At the r²SCAN+U level, Ca2CoTaO6 in P2_1/m shows a thermal-conductivity-weighted median phonon mean free path Λ_50 at room temperature (Boltzmann transport, r2SCAN with Hubbard U) of 24.6 nm and a relative weight of four-phonon processes in the scattering of heat-conducting phonons at room temperature (r2SCAN+U Boltzmann transport) of 6.6 %.